Computed values

[r2SCAN] ordered inverse spinel Mg2VO4 (space group P4122, No. 91): volume of the unit cell (28 atoms) = 293.4 Å³
[r2SCAN+rVV10] Cs3MgICl4 (space group I4/mcm): volume of the unit cell (36 atoms) = 1344 Å³, volume per atom = 37.32 Å³